First-principles data

| compound | symmetry | method | V/N [Å3/atom] |
|---|---|---|---|
| Ge5As2Te2 | P-3m1, #164 | r2SCAN+rVV10 | 22 |
| half-Heusler TiCoSb | - | PET-OMat-S+D3(BJ) (machine-learned potential) | 16 |